DFT results

compound  space group  functional  electron weighted mobility μw (mobility × DOS mass^(3/2)) [cm²/Vs]  c-axis electron mobility [cm²/Vs]
AlZnPS  R3m, no. 160  PBEsol, with HSE06's band energies  160  210